First-principles data

## CaMgSn (Pnma), holes in the valence band
r2SCAN with spin–orbit coupling results
remark: The undoped crystal's own electrons and holes change the coefficient by 10 μV/K or more up to 10²⁰ per cm³ at 300 K, up to 10²⁰ at 600 K and up to 10²⁰ at 900 K, and the second set's often at heavier doping and lower temperature too. Those values, of which some even have their sign reversed, hang on the overlap, and on giving electrons and holes the same relaxation time. r2SCAN can close a real gap. HSE06 gives these bands no gap
900 K Seebeck coefficient when doped to 1e+18 carriers per cubic centimeter: -39 μV/K
900 K Seebeck coefficient when doped to 1e+19 carriers per cubic centimeter: -34 μV/K
900 K Seebeck coefficient when doped to 1e+20 carriers per cubic centimeter: 11 μV/K
900 K Seebeck coefficient when doped to 1e+21 carriers per cubic centimeter: 72 μV/K

## AgBiO2 (P21/m), electrons
r2SCAN with spin–orbit coupling results
900 K Seebeck coefficient when doped to 1e+18 carriers per cubic centimeter: -556 μV/K
900 K Seebeck coefficient when doped to 1e+19 carriers per cubic centimeter: -360 μV/K
900 K Seebeck coefficient when doped to 1e+20 carriers per cubic centimeter: -179 μV/K
900 K Seebeck coefficient when doped to 1e+21 carriers per cubic centimeter: -87 μV/K

## ThSe2 (Pnma), mobile electrons
HSE06 with spin–orbit coupling results
900 K Seebeck coefficient when doped to 1e+18 carriers per cubic centimeter: -555 μV/K
900 K Seebeck coefficient when doped to 1e+19 carriers per cubic centimeter: -372 μV/K
900 K Seebeck coefficient when doped to 1e+20 carriers per cubic centimeter: -182 μV/K

## Cd3Se2S (Cc), mobile electrons
HSE06 with spin–orbit coupling results
900 K Seebeck coefficient when doped to 1e+18 carriers per cubic centimeter: -382 μV/K
900 K Seebeck coefficient when doped to 1e+19 carriers per cubic centimeter: -196 μV/K
900 K Seebeck coefficient when doped to 1e+20 carriers per cubic centimeter: -67 μV/K

## CaSb2F12 (P-1), holes in the valence band
r2SCAN with spin–orbit coupling results
remark: The holes are so heavy that they may hop rather than move in bands, which the calculation assumes
900 K Seebeck coefficient when doped to 1e+18 carriers per cubic centimeter: 956 μV/K
900 K Seebeck coefficient when doped to 1e+19 carriers per cubic centimeter: 758 μV/K
900 K Seebeck coefficient when doped to 1e+20 carriers per cubic centimeter: 560 μV/K
900 K Seebeck coefficient when doped to 1e+21 carriers per cubic centimeter: 361 μV/K

## Ca4N2S (Cmcm), mobile electrons
r2SCAN with spin–orbit coupling results
900 K Seebeck coefficient when doped to 1e+18 carriers per cubic centimeter: -576 μV/K
900 K Seebeck coefficient when doped to 1e+19 carriers per cubic centimeter: -380 μV/K
900 K Seebeck coefficient when doped to 1e+20 carriers per cubic centimeter: -202 μV/K
900 K Seebeck coefficient when doped to 1e+21 carriers per cubic centimeter: -93 μV/K

## SrAg2MgF6 (P21/c), mobile electrons
r2SCAN with spin–orbit coupling results
900 K Seebeck coefficient when doped to 1e+18 carriers per cubic centimeter: -552 μV/K
900 K Seebeck coefficient when doped to 1e+19 carriers per cubic centimeter: -355 μV/K
900 K Seebeck coefficient when doped to 1e+20 carriers per cubic centimeter: -170 μV/K

## Ag4ZrSe4 (I-42m), holes in the valence band
HSE06 with spin–orbit coupling results
900 K Seebeck coefficient when doped to 1e+18 carriers per cubic centimeter: 746 μV/K
900 K Seebeck coefficient when doped to 1e+19 carriers per cubic centimeter: 548 μV/K
900 K Seebeck coefficient when doped to 1e+20 carriers per cubic centimeter: 352 μV/K
900 K Seebeck coefficient when doped to 1e+21 carriers per cubic centimeter: 166 μV/K

## Cu2ZnSiTe2Se2 (Fmm2), holes in the valence band
r2SCAN with spin–orbit coupling results
remark: The undoped crystal's own electrons and holes change the coefficient by 10 μV/K or more up to 10¹⁹ per cm³ at 600 K and up to 10¹⁹ at 900 K, and the second set's often at heavier doping and lower temperature too. Those values, of which some even have their sign reversed, hang on the gap, and on giving electrons and holes the same relaxation time. r2SCAN usually makes a gap too narrow. HSE06 gives these bands a gap of 0.85 eV
900 K Seebeck coefficient when doped to 1e+18 carriers per cubic centimeter: -55 μV/K
900 K Seebeck coefficient when doped to 1e+19 carriers per cubic centimeter: 132 μV/K
900 K Seebeck coefficient when doped to 1e+20 carriers per cubic centimeter: 278 μV/K
900 K Seebeck coefficient when doped to 1e+21 carriers per cubic centimeter: 134 μV/K

## Cs2Hg3Ge2S8 (P-1), holes in the valence band
HSE06 with spin–orbit coupling results
900 K Seebeck coefficient when doped to 1e+18 carriers per cubic centimeter: 766 μV/K
900 K Seebeck coefficient when doped to 1e+19 carriers per cubic centimeter: 568 μV/K
900 K Seebeck coefficient when doped to 1e+20 carriers per cubic centimeter: 370 μV/K
900 K Seebeck coefficient when doped to 1e+21 carriers per cubic centimeter: 172 μV/K

## La2SiO5 (P21/c), mobile electrons
r2SCAN with spin–orbit coupling results
remark: The electrons are so heavy that they may hop rather than move in bands, which the calculation assumes
900 K Seebeck coefficient when doped to 1e+18 carriers per cubic centimeter: -869 μV/K
900 K Seebeck coefficient when doped to 1e+19 carriers per cubic centimeter: -671 μV/K
900 K Seebeck coefficient when doped to 1e+20 carriers per cubic centimeter: -472 μV/K
900 K Seebeck coefficient when doped to 1e+21 carriers per cubic centimeter: -273 μV/K

## SrPdF4 (I4/mcm), mobile electrons
HSE06 with spin–orbit coupling results
900 K Seebeck coefficient when doped to 1e+18 carriers per cubic centimeter: -790 μV/K
900 K Seebeck coefficient when doped to 1e+19 carriers per cubic centimeter: -591 μV/K
900 K Seebeck coefficient when doped to 1e+20 carriers per cubic centimeter: -393 μV/K
900 K Seebeck coefficient when doped to 1e+21 carriers per cubic centimeter: -200 μV/K

## ordered Bi2Se1.5S1.5 (Pmc21), mobile electrons
HSE06 with spin–orbit coupling results
900 K Seebeck coefficient when doped to 1e+18 carriers per cubic centimeter: -599 μV/K
900 K Seebeck coefficient when doped to 1e+19 carriers per cubic centimeter: -418 μV/K
900 K Seebeck coefficient when doped to 1e+20 carriers per cubic centimeter: -224 μV/K
900 K Seebeck coefficient when doped to 1e+21 carriers per cubic centimeter: -69 μV/K

## SrTa2O6 (Pnma), mobile electrons
HSE06 with spin–orbit coupling results
900 K Seebeck coefficient when doped to 1e+18 carriers per cubic centimeter: -700 μV/K
900 K Seebeck coefficient when doped to 1e+19 carriers per cubic centimeter: -502 μV/K
900 K Seebeck coefficient when doped to 1e+20 carriers per cubic centimeter: -308 μV/K
900 K Seebeck coefficient when doped to 1e+21 carriers per cubic centimeter: -138 μV/K

## Y3BiO6 (R-3), holes in the valence band
r2SCAN with spin–orbit coupling results
900 K Seebeck coefficient when doped to 1e+18 carriers per cubic centimeter: 746 μV/K
900 K Seebeck coefficient when doped to 1e+19 carriers per cubic centimeter: 547 μV/K
900 K Seebeck coefficient when doped to 1e+20 carriers per cubic centimeter: 348 μV/K
900 K Seebeck coefficient when doped to 1e+21 carriers per cubic centimeter: 140 μV/K

## CaAl2O4 (P63), holes
HSE06 with spin–orbit coupling results
900 K Seebeck coefficient when doped to 1e+18 carriers per cubic centimeter: 782 μV/K
900 K Seebeck coefficient when doped to 1e+19 carriers per cubic centimeter: 584 μV/K
900 K Seebeck coefficient when doped to 1e+20 carriers per cubic centimeter: 386 μV/K
900 K Seebeck coefficient when doped to 1e+21 carriers per cubic centimeter: 191 μV/K